crystal  space group  method  unit cell volume (20 atoms) [Å³]  volume per atom [Å³]
ordered Na0.2Li0.8F  I4/m  HSE06  181.0  9.050